Simulation summary

With r2SCAN, we obtain for luzonite-type In0.25Ga0.75N an electron density-of-states effective mass of 0.13 m_0, an effective density of states in the conduction band at room temperature of 1.2e+18 per cm³, a CB1–CB2 separation of 2.28 eV, an effective mass (holes) of 1.1 m_0, a valence-band density-of-states effective mass of 3.9 m_0 and a hole effective density of states (Nv) at room temperature of 1.9e+20 per cm³. With HSE06+D3(BJ), we obtain for a nanosheet of ordered Hf0.8Zr0.2Se1.6Te0.4 [Cm] (N = 2 layers) a calculated Eg of 0.44 eV. With HSE06, we obtain for the point defect Sb_Sn in ordered CdSnAs0.5P1.5 [C2] a (+/0) thermodynamic transition level above the valence band edge of 0.97 eV and a (+/0) thermodynamic transition level below the conduction band edge of 0.00 eV. Calculations on Pd4AuB [C2/c] with isotropic Eliashberg theory in r2SCAN yield a Tc (iso. Eliashberg, r2SCAN) of 0.0 K. With r2SCAN, we obtain for Ag7Ga [Fm-3m] a CIE L* of 93, an a* value of 0.00, a colour coordinate b* of 2 and a chroma C* of 2. With r2SCAN, we obtain for Mg2Zn3Sn [P6_3/mmc] a D(EF) of 0.30 per eV per atom. With r2SCAN, we obtain for LaIrF6 [P-31c] a volume per atom of 15.8 A^3/atom. Calculations on electron carriers in CsCuO [Cmcm] with HSE06+SOC yield a S at carrier concentration 1e+18 cm⁻³ and T = 300 K of -562 uV/K, a S at carrier concentration 1e+19 cm⁻³ and T = 300 K of -365 uV/K, a S at carrier concentration 1e+20 cm⁻³ and T = 300 K of -180 uV/K and a S at carrier concentration 1e+21 cm⁻³ and T = 300 K of -45 uV/K. Calculations on KRhNpS3 [Cmcm] with r2SCAN yield a CBM effective mass of 1.70 m_0. With r2SCAN with HSE06 band edges, we obtain for the point defect K_Ba in BaZr(BO3)2 [R-3] (in the growth limit that most favours this defect) (remark: further charges may be stable) a formation energy at the VBM for charge state 0 of 1.47 eV and a formation energy at the VBM for charge state -1 of 2.65 eV. Calculations on the point defect O_Cl in Sr2(CN2)Cl2 [C2/m] with r2SCAN with HSE06 band edges yield a (+/0) thermodynamic transition level above the valence band edge of 0.40 eV, a (+/0) thermodynamic transition level below the conduction band edge of 5.06 eV, a (0/-) thermodynamic transition level above the valence band edge of 1.27 eV and a (0/-) thermodynamic transition level below the conduction band edge of 4.20 eV. Calculations on MoNb3C2N2 [P4/mmm] with r2SCAN+SOC yield a formation energy from the elements of -0.70 eV per atom. Calculations on Zn5In [Cmmm] with r2SCAN yield an Im ε_inter at ħω = 0.5 eV of 49, an Im ε_inter at ħω = 0.75 eV of 18, an Im ε_inter at ħω = 1 eV of 6.8, an Im ε_inter at ħω = 1.25 eV of 3.5, an Im ε_inter at ħω = 1.5 eV of 2.2 and an Im ε_inter at ħω = 2 eV of 6.4. Calculations on Rb2CdUTe4 [P2/m] with r2SCAN+rVV10 yield a calculated Eg of 0.00 eV. With r2SCAN, we obtain for MgPt12In3 [P4/mmm] a ρλ figure of merit along the worst transport axis of 14.6 ×10⁻¹⁶ Ω m². Calculations on Ge3H12GaN [R3m] with rVV10 yield a volume per atom of 12.3 A^3/atom. Calculations on L12 MnNi3 [Pm-3m] with r2SCAN yield a maximum local magnetic moment of 3.54 Bohr magnetons, a magnetic polarization J of 1.45 T, an abs(P(EF)) of 30 % and an E(lowest non-FM order) − E(FM) of 97 meV per magnetic atom. In experiments on it, the ordered moment is 3.2 μB (for Mn, ordered alloy) and the saturation magnetisation is 1.11 T (Cu3Au type, ordered, annealed near 400 C, low temperature, approximate). Calculations on InTaO4 [Pnc2] with r2SCAN shifted to the HSE06 gap yield a RI (long-wavelength limit) of 2.07, an optical permittivity ε_opt of 4.28, a refractive index at 589 nm of 2.11, a birefringence Δn at long wavelengths of 0.096, a Δn at 589 nm of 0.105 and an Abbe value of 34. Calculations on Li7TaO6 [R3] (+1% biaxial strain parallel to (10-10), zero out-of-plane strain) with HSE06 (remark: doubtful) yield a CBM effective mass of 2.41 m_0. With r2SCAN with HSE06 band edges, we obtain for Si on Ga's site in GaAl3N4 [P-43m] (in the growth that favours it most) a formation energy for EF in the middle of the band gap of -0.48 eV. With r2SCAN, we obtain for CrCoRu [P2_1/m] a Co NQCC (absolute value) of 11.4 MHz, a highest Co NQR frequency of 2.30 MHz, a Vzz at the Ru nucleus of 2.08 ×10²¹ V/m², a Ru-site field-gradient asymmetry parameter of 0.50, a Ru NQCC (absolute value) of 23.1 MHz and a highest Ru NQR frequency of 6.63 MHz. Calculations on the point defect C_N⁰ in Nb3CN2 [Immm] (periodic cell with 30 atoms) with WC yield a density of states within about 0.4 eV of the Fermi energy of 0.395 states/eV per atom. Calculations on Zr2Ti2Cu2O [I4/mmm] with r2SCAN yield a mass of Mg taken up in step 1 relative to initial sample mass of 5.8 %. Calculations on the point defect v_As in CdGa4As4Se [R3m] (3a (0, 0, 0.05), allowed μi giving the lowest defect ΔHf) with r2SCAN with HSE06 band edges (remark: further charges may be stable) yield a formation energy at the VBM for charge state -3 of 5.97 eV. Calculations on Ac4NiGa3O12 [I4/mmm] with r2SCAN+U yield a 6d orbital population per Ac atom (occupied states) of 1.0, an occupied Ac 6d band center relative to the valence band maximum of -3.06 eV, a 5f orbital population per Ac atom (occupied states) of 0.4, an occupied Ac 5f band center relative to the valence band maximum of -2.80 eV, a 2p orbital population per O atom (occupied states) of 4.8 and an occupied O 2p band center relative to the valence band maximum of -2.62 eV. Calculations on BiSbTe3 [R3m] with r2SCAN+rVV10 yield an average frequency weighted by the Bi partial VDOS of 68 1/cm, an average frequency weighted by the Sb partial VDOS of 87 1/cm and an average frequency weighted by the Te partial VDOS of 89 1/cm. Calculations on Sb2OSeS [P1] with r2SCAN yield a minimum optical phonon frequency ω_min at the Γ point (imaginary modes negative) of 33.85 1/cm. With r2SCAN, we obtain for ZrSnO4 [I-4m2] a frequency of the highest polar LO mode of 770 1/cm. Calculations on the point defect Cd_Cu in YCu2Zn3 [P6/mmm] (1 out of 12) with PBEsol yield a density of states within about 0.4 eV of the Fermi energy of 0.439 states/eV per atom. With r2SCAN+rVV10, we obtain for the (010) surface of K2SrCdSb2 [Pmc21] a surface energy of 0.34 J m-2. With r2SCAN, we obtain for Cu4O3 [I41/amd] a critical strain at the ideal tensile strength of 25 % and a c-axis ideal tensile strength σ_ideal of 37.1 GPa. Calculations on ScOCl [Pmmn] with r2SCAN+rVV10 yield a hull distance of 18 meV/atom, a crystal binding energy relative to isolated atoms of 6.12 eV per atom and a ρ_calc of 2.90 g/cc.